KBa2O6Cl (space group R-3m) by DFT-r2SCAN → mean electron effective mass 0.67 m_e
BaLa2PdO5 (space group P4/mbm), free carriers (electrons) by r²SCAN+SOC (remark: The electrons are so heavy that they may hop rather than move in bands, which the calculation assumes) → Seebeck coefficient at 600 K (doping 1e+18 per cm³) -838 μV/K, Seebeck coefficient at 600 K (doping 1e+19 per cm³) -639 μV/K, Seebeck coefficient at 600 K (doping 1e+20 per cm³) -440 μV/K, Seebeck coefficient at 600 K (doping 1e+21 per cm³) -238 μV/K
LaFe2GeN (space group Cmcm) by DFT-r2SCAN → field gradient Vzz (N) -0.27 ×10²¹ V/m²
strontium indium sulfide (SrIn2S4) (space group Cccm) by DFT-HSE06 → calculated band gap 3.3 eV